Within r2SCAN with HSE06 band edges, a film of Yb on BAs(001) (remark: this method failed a lab check: a barrier's change between two contacts on one III–V crystal; this method failed a lab check: a barrier's change between two nitrides or other such compounds on Si or Ge) is found to have an electron barrier height of 1.25 eV and a hole barrier height of 0.51 eV. a film of ZrGe on O-terminated diamond(100) was studied in r2SCAN with HSE06 band edges (remark: this method failed its lab check), where its electron barrier height equals 3.13 eV and its hole barrier height equals 2.17 eV. cubic Cu<sub>3</sub>NbS<sub>4</sub>(110) contacted by 3C-Ag(110), coincidence cell 3 was studied in r2SCAN+rVV10 with HSE06 band edges (remark: this method failed a lab check: a barrier's change between two metals on one substrate), where its electron barrier height equals 1.06 eV and its hole barrier height equals 1.52 eV.